| Crystal | Symmetry | Case | Theory | Result |
|---|---|---|---|---|
| O<sub>7</sub>SrTi<sub>3</sub> | P2<sub>1</sub>/m | +1% uniaxial strain along [100] | GW (G0W0 from HSE06) | calculated electronic band gap 4.7 eV |
| As<sub>3</sub>MgPd<sub>4</sub>Sr<sub>2</sub> | P-4m2 | - | DFT (r2SCAN) | d<sub>NN</sub>(Pd–As) 2.49 Å; d<sub>NN</sub>(Mg–Pd) 2.61 Å; d<sub>NN</sub>(Sr–As) 3.28 Å |
| Cs2SrCaCl6 | Fm-3m | - | r2SCAN+rVV10 | d<sub>NN</sub>(Ca–Cl) 2.68 Å; d<sub>NN</sub>(Sr–Cl) 2.81 Å; d<sub>NN</sub>(Cs–Cl) 3.88 Å |
| BiCa<sub>2</sub>Pd<sub>3</sub> | R-3m | - | DFT (r2SCAN) | C11 131 GPa; C12 49.5 GPa; C13 65.2 GPa; C33 136 GPa; C44 21.6 GPa; C14 6.1 GPa |